| crystal | symmetry | case | functional | remark | result |
|---|---|---|---|---|---|
| monoclinic yttrium carbodiimide (Y₂(CN₂)₃) | C2/m | N interstitial | r²SCAN with HSE06 band edges | further charges may be stable | zero-phonon line energy E_ZPL for capture of a hole by the defect with charge -1 2.01 eV; Franck–Condon relaxation energy on hole trapping by the -1 charge state 0.91 eV; mean phonon energy Eph for capture of a hole by the -1 charge state 65 meV; lower bound on the Huang–Rhys factor S for hole capture in charge state -1 14.1; classical energy barrier for hole capture by multiphonon emission at charge -1 0.33 eV; emission peak energy for radiative hole capture in charge state -1 1.10 eV |
| orthorhombic MoReNb₄ | Cmmm | - | DFT (r2SCAN) | - | a-axis lattice constant 4.552 angstrom; lattice parameter b 9.798 angstrom; lattice parameter c 4.553 angstrom; mass per unit volume 10.69 g/cm3; average nearest-neighbor distance 2.766 angstrom; shortest Mo–X distance (X in the first shell) 2.765 angstrom |
| orthorhombic Pd₃S | Cmcm | (100) surface, thickness t = 11.0 Å | v2-sregTM | - | DOS within ~0.2 eV of EF 0.572 states/eV per atom |
| rhombohedral FeV₃Ta₂ | R3̄m | - | DFT (r2SCAN) | - | DOS at the Fermi level (SOC included) 0.81 per eV per atom; cohesive energy Ec including the spin-orbit interaction 5.74 eV per atom |
| orthorhombic MoV₂Ge₆ | C222 | - | DFT (r2SCAN) | - | shear modulus 117 GPa; Young's modulus E 277 GPa; transverse contraction ratio 0.18; mass per unit volume 7.94 g/cm3; bulk modulus −V(∂P/∂V) 145 GPa; Ranganathan–Ostoja-Starzewski anisotropy index 0.04 |
| alpha-anhydrous zinc sulfate | - | C replacing O, 8d site (0.12, 0.07, 0.33), growth conditions most favorable to the defect | r²SCAN with HSE06 band edges | further charges may be stable; By its imaginary polar vibration the perfect crystal would distort at 0 K, and these numbers are for the undistorted form | defect formation energy ΔHD,q (q = +1, EF = EV) 1.72 eV; defect formation energy ΔHD,q (q = 0, EF = EV) 4.90 eV; defect formation energy ΔHD,q (q = -1, EF = EV) 8.77 eV; defect formation energy ΔHD,q (q = -2, EF = EV) 12.66 eV |
| rhombohedral SmRbO₂ | R3̄m | electrons in the conduction band | r²SCAN+SOC | - | Seebeck coefficient at 900 K and a carrier concentration of 1e+18 cm⁻³ -675 μV K⁻¹; Seebeck coefficient at 900 K and a carrier concentration of 1e+19 cm⁻³ -477 μV K⁻¹; Seebeck coefficient at 900 K and a carrier concentration of 1e+20 cm⁻³ -282 μV K⁻¹; Seebeck coefficient at 900 K and a carrier concentration of 1e+21 cm⁻³ -113 μV K⁻¹ |
| monoclinic O₂Zn₂F₆ | P2/c | - | r²SCAN+rVV10 | - | electric field gradient (EFG) Vzz at zinc nuclei 1.80 ×10²¹ V/m²; electric field gradient asymmetry η at the zinc nucleus 0.97; magnitude of the Zn quadrupole coupling constant 5.30 MHz; highest ν_NQR(Zn) 1.41 MHz; electric field gradient (EFG) Vzz at oxygen nuclei -15.0 ×10²¹ V/m²; electric field gradient asymmetry η at the oxygen nucleus 0.37 |